compound; space group; functional; result
Sn3C2Ge; P3m1; PBE; "cell volume (6 atoms) 122.5 Å³; volume per atom 20.41 Å³"
Cu2NiSn4; C2/m, no. 12; PBEsol; "volume of the conventional unit cell (Z = 2) 260.2 Å³; volume per atom 18.58 Å³"
AsS15Zn16; I-43m, no. 217; HSE06; unit cell volume (Z = 2) 1289 Å³
FeIrNa2O6; P21/c, no. 14; r2SCAN+U; unit cell volume (20 atoms) 215.6 Å³
As2Te5; C2/m; LDA; "conventional cell volume 409.2 Å³; number of atoms in the cell 14"
BiTeTh; I4/mmm, no. 139; PBE; volume of the conventional unit cell (12 atoms) 377.4 Å³
Al2TaTi; P2/m, no. 10; PET-MAD-S 1.6 (machine-learned potential); unit-cell volume (Z = 1) 66.29 Å³
C26La6Zr21; Fm-3m, no. 225; r2SCAN; conventional cell volume (Z = 4) 3066 Å³
GaAl5P6; P3m1; LDA; unit-cell volume (12 atoms) 239.5 Å³
Cs3FH2; I4/mmm, no. 139; PBEsol; unit-cell volume (Z = 2) 342.6 Å³
HfN3NbTi; Imm2, no. 44; PBEsol; "unit cell volume 125.5 Å³; number of atoms in the cell 12"
Al3Ni2; I4/mmm, no. 139; PBEsol; cell volume V (10 atoms) 124.8 Å³
O8SiZr3; I-42m, no. 121; r2SCAN; "unit cell volume 257.9 Å³; number of formula units Z 2"
Bi2CoFeO6; C2/m, no. 12; PBEsol; cell volume (Z = 2) 223.0 Å³
Pb3Se5Sn2; R-3m, no. 166; PBEsol; unit cell volume (hexagonal axes, Z = 3) 826.2 Å³
ordered Rb0.5K0.5CuO; Amm2, no. 38; r2SCAN+D4; "cell volume V 266.1 Å³; number of atoms in the cell 12"
K3Tb2ErO6; C2/m; r2SCAN; "cell volume V 384.2 Å³; number of atoms in the cell 24; volume per atom 16.01 Å³"
CuIn2S2Sb; I-4m2, no. 119; PBEsol; "unit cell volume (Z = 2) 298.3 Å³; volume per atom 24.86 Å³"
HgI5K3; Cmc21, no. 36; r2SCAN+rVV10; "unit-cell volume (36 atoms) 1612 Å³; volume per atom 44.77 Å³"
Ge4HfTi6Zr; Amm2, no. 38; r2SCAN; "volume of the unit cell 410.0 Å³; number of formula units Z 2"
C15 LuRh2; Fd-3m, no. 227; PBE+D3; "unit cell volume 404.6 Å³; number of formula units Z 8"
Cs4Re6S13; C2/c, no. 15; r2SCAN+rVV10; "conventional cell volume 2288 Å³; number of atoms in the cell 92"
CsN4RbV2; F-43m, no. 216; HSE06; "unit cell volume 558.8 Å³; number of formula units Z 4"
AlO4V2; P212121, no. 19; r2SCAN+U; "cell volume (Z = 4) 295.7 Å³; volume per atom 10.56 Å³"
AlIr3Pd3Pt; C2/c, no. 15; PBEsol; volume of the unit cell (32 atoms) 455.1 Å³
Br4SeW; Cc, no. 9; r2SCAN+rVV10; "unit-cell volume 727.9 Å³; number of formula units Z 4; volume per atom 30.33 Å³"
C22H28Ag2N4O10S2; P-1; r2SCAN+rVV10; "volume of the conventional unit cell 656.2 Å³; number of atoms in the cell 68"
C8H7BrO2Ru; P-1, no. 2; r2SCAN+rVV10; "unit cell volume 441.6 Å³; number of formula units Z 2; volume per atom 11.62 Å³"
BaCaZn2Sn2; Imm2; PBEsol; "cell volume 660.3 Å³; number of atoms in the cell 24"
F8HK3Pb; C2/c, no. 15; r2SCAN; "unit cell volume 867.9 Å³; number of formula units Z 4; volume per atom 16.69 Å³"
N3Sc4Sn2; P-3m1, no. 164; r2SCAN; conventional cell volume (9 atoms) 137.2 Å³
Ca2MnPt7P3; I-4m2; r2SCAN; "unit cell volume 436.0 Å³; number of formula units Z 2"